Computed values

According to r2SCAN meta-GGA, LaGeSbO6 (space group P312) has a largest linear electro-optic coefficient of 0.52 pm/V, a largest product of the cubed refractive index and the Pockels coefficient of 3.80 pm/V and a max. EO figure of merit n³r/ε$_r$ (ε$_r$ parallel to the field) of 0.25 pm/V.